compound  space group  case  functional  result
V2CoNiIr2Al2  P-4m2  -  r2SCAN  ρλ along the worst axis 22.8 ×10⁻¹⁶ Ω m²; spin polarization P of the electric current 32 %
Nb3TeI7  P3m1  V_Te center  r²SCAN+rVV10 with HSE06 band edges  zero-phonon line for electron capture in charge state +1 0.81 eV; reorganisation energy λ for electron capture by a centre of charge +1 0.20 eV; average phonon energy ⟨ħω⟩ for electron trapping at a defect of charge +1 22 meV; lower bound on the electron–phonon coupling strength (Huang–Rhys S) for electron capture at defect charge +1 8.9; classical activation energy for non-radiative electron capture by a centre of charge +1 0.47 eV; peak emission energy Eem for electron capture at charge +1 (if radiative) 0.61 eV
Y2ScRhGa3Ge2  Amm2  -  r2SCAN  minimum rhodium–gallium bond distance d_min 2.60 Å; minimum gallium–germanium bond distance d_min 2.65 Å; minimum scandium–rhodium bond distance d_min 2.71 Å; minimum yttrium–rhodium bond distance d_min 2.87 Å
Ca2HfVO6  C2/m  -  HSE06  calculated energy gap 2.62 eV
Pt2CuB2  I4/mmm  -  r2SCAN  elastic stiffness constant C11 275 GPa; elastic stiffness constant C12 157 GPa; elastic stiffness constant C13 181 GPa; elastic stiffness constant C33 338 GPa; elastic stiffness constant C44 86.3 GPa; elastic stiffness constant C66 86.5 GPa
Ca2W2N5  C2/m  (001) surface, 11.4 Å film  rMS-RPBEl  work function 2.40 eV
TiNi9Ga2  P4/mmm  -  r2SCAN  B0 207 GPa
Ru2B3  P63/mmc  spin-orbit: if heavy  r²SCAN with the coupling to phonons  r2SCAN electronic specific heat coefficient γ, including any spin-orbit correction 2.45 mJ/(mol K²)
AgCrZrS4  P21/m  -  r2SCAN  net magnetization 0.41 μ_B/atom
Na3LiBe2H8  P-3m1  -  r²SCAN shifted to the HSE06 gap  long-wavelength refractive index 1.69; high-frequency dielectric constant 2.85; optical constant n at 589 nm 1.72; long-wavelength birefringence 0.022; optical birefringence at 589 nm 0.024; V-number 30
AgInSe2  P3m1  -  PBEsol  ⟨vF⟩ 2.900 10⁵ m/s
Mg2MnTe3  Cc  -  r²SCAN+rVV10  calculated energy gap 2.52 eV